Computed values

Within r²SCAN+rVV10, Bi2 S2 Te1 (R3m) is found to have a mean on-site interatomic force constant (IFC) for Bi of 89 N/m, a mean on-site interatomic force constant (IFC) for Te of 91 N/m and a mean on-site interatomic force constant (IFC) for S of 64 N/m.

C<sub>6</sub>H<sub>14</sub>Cl<sub>4</sub>N<sub>4</sub> (Pnnm) was studied in r²SCAN+rVV10, where its average vibrational frequency of the carbon atoms equals 901 cm⁻¹, its average vibrational frequency of the hydrogen atoms equals 1692 cm⁻¹, its average vibrational frequency of the nitrogen atoms equals 740 cm⁻¹ and its average vibrational frequency of the chlorine atoms equals 133 cm⁻¹.

Mn3 Nb1 O8 (Cc) was studied in r²SCAN+U, where its formation energy relative to the convex hull equals 82 meV/atom and its mass per unit volume equals 4.77 g/cc.

Ni1 O6 Sr2 W1 (I4/m) was studied in r²SCAN+U, where its valence-band hole effective mass within the ab plane equals 1.8 m₀.

Within r²SCAN, MnFe2Co3 (P4/mmm) is found to have a bare conduction-electron plasma energy E<sub>p</sub> of 4.76 eV, a lowest principal unscreened plasma frequency of 4.65 eV, an opaque-surface solar absorptance α<sub>sol</sub> of 42 %, a luminous transmittance of a 10 nm thick film of 20 % and a spectral width of the indefinite-permittivity range of 0.00 eV.

Fe1 Ni1 (Pmma) was studied in r²SCAN, where its ρλ product along the least favorable axis equals 11.2 ×10⁻¹⁶ Ω m² and its spin polarization P of the electric current equals 61 %.

Within HSE06, a (1 1 1) slab of Ca5 O6 Sr1 (C2/m) (Ca<sub>2</sub>O<sub>2</sub> termination above Ca<sub>2</sub>O<sub>2</sub>, from the bulk band edges) is found to have a CBM depth below vacuum of -0.08 eV.

Within r²SCAN shifted to the HSE06 gap, Hg1 Mg2 S3 (Fdd2) is found to have a calculated absorption onset energy minus bandgap of 0.06 eV, a direct absorption onset at α = 10 μm⁻¹ of 3.49 eV, an α<sub>direct</sub> at λ = 589 nm of 0.00 per μm and a theoretical maximum power conversion efficiency of a 0.5 μm thick solar cell from direct absorption of 7.0 %.

Within r²SCAN, C16 Mn1 Ta15 (Im-3m) is found to have a calculated electronic band gap of 0.00 eV.

Cu3 K2 S5 U1 (Cmcm) (absolute temperature 300 K) was studied in r²SCAN, where its phonon frequency below which 50% of the heat is carried for a grain size of 100 nm equals 50 cm⁻¹ and its phonon frequency below which 90% of the heat is carried for a grain size of 100 nm equals 84 cm⁻¹.

Within HSE06 with spin–orbit coupling, the interface of Zn<sub>0.5625</sub>Cd<sub>0.4375</sub>Se with Zn<sub>0.4375</sub>Cd<sub>0.5625</sub>Se, pseudomorphic on Zn<sub>0.625</sub>Cd<sub>0.375</sub>Se(001) is found to have a barrier height for electrons going from the first layer to the second layer of -0.115 eV, a barrier height for holes going from the first layer to the second layer of -0.0118 eV, a calculated energy gap of the first layer of 1.80 eV and a calculated energy gap of the second layer of 1.67 eV.

Substitutional germanium on the carbon site (GeC) in 4H-SiC (2b site (1/3, 2/3, 0.44), under the growth conditions most favorable for the defect) was studied in r²SCAN with HSE06 band edges (remark: further charges may be stable), where its energy of formation for net charge +1 with the electron chemical potential at the VBM equals 3.58 eV and its energy of formation for net charge 0 with the electron chemical potential at the VBM equals 4.23 eV.

Within r²SCAN, Mn2 N1 Ni1 (P6<sub>3</sub>/mmc) is found to have a L* (CIELAB colour) of 78, a CIELAB red-green coordinate a* of 2, a CIELAB b* of 4 and a chroma C* of 5.

Within PBEsol, BaGeF4 (Amm2) is found to have a Voigt–Reuss–Hill shear modulus of 13.78 GPa, a Young's modulus (Voigt–Reuss–Hill average) of 37.34 GPa, an isotropic Poisson ratio (VRH) of 0.355, a longitudinal wave speed c<sub>L</sub> in a polycrystal of 3.717 km s⁻¹ and a polycrystalline shear wave velocity of 1.761 km s⁻¹.

Within Boltzmann equation in r²SCAN+rVV10, As1 Cu1 Ge1 Te1 (R3m) is found to have a wave-like tunneling fraction of the lattice thermal conductivity at 300 K from the Boltzmann transport equation with r2SCAN of 0.39 % and an average phonon linewidth-to-frequency ratio at 300 K from the Boltzmann transport equation with r2SCAN of 0.84 %.

YTc2 (Pbcm) was studied in r²SCAN, where its calculated electronic band gap equals 0.00 eV.